Crystal  Symmetry  Case  Theory  Remark  Result
GaIrPdSc  I-4m2  -  DFT-r2SCAN  -  interband ε2 (3 eV) 12; interband ε2 (5 eV) 12
Sc₄Se₃Si  I4/mmm  (100) facet, 8.1 Å thick film  DFT-PBEsol  -  work function 3.40 eV
NaLi2MoF6  R-3  -3% uniaxial strain along [0001]  LC-ωPBE  -  lowest optical phonon at the zone centre (negative if imaginary) 115.7 cm⁻¹
O₃Pb₂Rb₂  I2₁3  -  G0W0@HSE06  -  least direct gap by G0W0 from HSE06 3.43 eV; excess of the least direct gap over the band gap by G0W0 from HSE06 0.03 eV
Ba₄Mn₂O₇  Cmce  -  r2SCAN+U  -  field gradient Vzz (Ba) 8.75 ×10²¹ V/m²; field gradient's asymmetry (Ba) 0.72; quadrupole coupling size (Ba) 49.9 MHz; highest NQR line (Ba) 27.0 MHz; field gradient Vzz (Mn) -2.63 ×10²¹ V/m²; field gradient's asymmetry (Mn) 0.94
Rb3EuF6  R-3m  -  r2SCAN shifted to the HSE06 gap  -  refractive index at long wavelengths 1.35; electronic permittivity 1.82; refractive index at 589 nm 1.35; birefringence at long wavelengths 0.006; birefringence at 589 nm 0.006; Abbe number 120
Cu₃NbS₄  I-42m  constrained to the Cu₃NbSe₄ lattice  DFT-PBEsol  -  elastic constant C33 60.60 GPa; elastic constant C44 24.86 GPa; Poisson's ratio (Hill average) 0.247; longitudinal speed of sound in a polycrystal 4.050 km/s; transverse speed of sound in a polycrystal 2.346 km/s; elastic Debye temperature 280.0 K
2H-Se₂W  -  tungsten antisite on the selenium site (W_{Se}), in the growth regime where the defect forms most readily  r2SCAN+rVV10 with HSE06 band edges  further charges may be stable  formation energy with Fermi level at valence band top (charge +1) 4.51 eV; formation energy with Fermi level at valence band top (charge 0) 5.21 eV; formation energy with Fermi level at valence band top (charge -1) 6.28 eV; formation energy with Fermi level at valence band top (charge -2) 8.47 eV
C₂₀H₂₂N₂O  P1  -  r2SCAN+rVV10 shifted to the HSE06 gap  -  refractive index at 589 nm (at 20° from c) 1.72; refractive index at 589 nm (nearly perpendicular to the bc plane) 1.78; refractive index at 589 nm (at 14° from b) 1.82
IrPt₁₀Rh  I4/mmm  -  optB86b-vdW  -  density of states within about 0.4 eV of the Fermi level 1.512 states/eV per atom
Cd₂S₃Zn  P6₃mc  (10-10) facet, 3.5 Å thick film  DFT-r2SCAN  -  surface ionization energy 5.90 eV
K₄Nb₆O₁₇  Pna2₁  -  vdW-DF3-opt2  -  energy of formation -2.76 eV per atom
HfCo4Al3  P4/mmm  -  DFT-r2SCAN  -  log moment slope with log volume 2.34; hydrostatic bulk modulus 167 GPa
AgCoO₈Se₂  C2/m  -  r2SCAN+U  without LO-TO splitting  top optical phonon 878 cm⁻¹
Au₅Cu₃  P4/mmm  -  DFT-PBEsol  -  lowest optical phonon at the zone centre (negative if imaginary) 37.66 cm⁻¹; resistivity from phonons at 300 K (in the basal plane) 3.248 μΩ cm; resistivity from phonons at 300 K (along c) 3.697 μΩ cm; electron-phonon coupling constant λ 0.191; electrons' mean free path at 300 K 28.20 nm
Cu2GaAlO4  P-3m1  -  r2SCAN + SOC  -  valence spin splitting 0.00 meV; valence spin splitting coefficient α 0.00 eV Å; conduction spin splitting 0.00 meV; conduction spin splitting coefficient α 0.00 eV Å